r2SCAN, against HSE06's band edges predicts that a germanium-on-phosphorus substitution in β-CdP2 has a donor level below the CBM of 1.83 eV, an acceptor ionization energy of 0.78 eV and a depth ΔE of the deepest defect level from the closer of E_c and E_v of 0.78 eV. r2SCAN+rVV10 gives P42/mnm SnO2(100) with a Cmcm Sr2Ta2O7(010) overlayer a work of separation (WoS) of 0.520 J m⁻², a shortest nearest-neighbor distance across the interface of 2.53 Å and an interfacial dipole shift of -0.517 eV. HSE06 + spin-orbit coupling gives CB electrons in α-Si3N4 an absolute Seebeck coefficient S(T = 900 K) at doping level N = 1e+18 cm⁻³ of -683 μV/K, an absolute Seebeck coefficient S(T = 900 K) at doping level N = 1e+19 cm⁻³ of -485 μV/K, an absolute Seebeck coefficient S(T = 900 K) at doping level N = 1e+20 cm⁻³ of -291 μV/K and an absolute Seebeck coefficient S(T = 900 K) at doping level N = 1e+21 cm⁻³ of -128 μV/K. r2SCAN with HSE06 band edges gives hydrogen at an interstitial site in Y6TeO12 (#148) (remark: further charges may be stable) a transition level (-/+) above E_v of 3.47 eV and a transition level (-/+) below E_c of 1.28 eV. r2SCAN+U shifted to the HSE06 gap gives NiCu2Ba2F12 (#2) a computed onset energy in excess of the band gap E_g of 0.10 eV, an optical absorption edge at 10 μm⁻¹ (direct transitions only) of 1.62 eV and a theoretical maximum power conversion efficiency of a 0.5 μm thick solar cell from direct absorption of 28.5 %. HSE06 + spin-orbit coupling gives holes in Sc2GeO5 (C2/c) an absolute Seebeck coefficient S(T = 600 K) at doping level N = 1e+18 cm⁻³ of 705 μV/K, an absolute Seebeck coefficient S(T = 600 K) at doping level N = 1e+19 cm⁻³ of 507 μV/K and an absolute Seebeck coefficient S(T = 600 K) at doping level N = 1e+20 cm⁻³ of 308 μV/K. r²SCAN predicts that V2CrS4 (#12) has a first-neighbor distance r(V–S) of 2.36 Å and a first-neighbor distance r(Cr–S) of 2.40 Å. r²SCAN gives ferroelectric NbLiO3 a bulk modulus B of 117 GPa. When it is measured, the bulk modulus is 115.4 GPa (single crystal, 298 K, constant E, Reuss value from measured single-crystal elastic constants). r²SCAN gives PtRhFeTa (#47) a volume of 14.4 Å³ per atom. r²SCAN gives AuRhTa2 (#123) a density of states at the Fermi energy including spin-orbit interaction of 0.82 per eV per atom. r2SCAN+rVV10 gives CuAsS2 (#62) (at 300 K) a cubic anharmonic force as a percentage of the harmonic force at classical thermal displacements of 21, a four-phonon percentage of the total scattering rate of heat-carrying phonons of 9 and an off-diagonal contribution to lattice thermal conductivity in percent of 6. r2SCAN+rVV10 gives GaTa4Te6Se2 (Imm2) a volume of 25.7 Å³ per atom. r²SCAN predicts that KCuNpS3 (Cmcm) has an electron effective mass m* of 3.80 m0. r²SCAN gives KAmPO4 (Pnma) a largest spin magnetic moment in an atom-centered sphere of 6.36 μ_B and an altermagnetic stabilisation energy, min E_other − min E_AM of -0.5 meV per magnetic atom. GGA-PBEsol gives Al2AsBi (#122) a ΔH_f of -0.14 eV atom⁻¹. r²SCAN predicts that AgIrMg2 (#123) has a mean Bader effective charge Q_B of Mg of 1.60 e, a mean Bader effective charge Q_B of Ir of -2.17 e and a mean Bader effective charge Q_B of Ag of -1.03 e.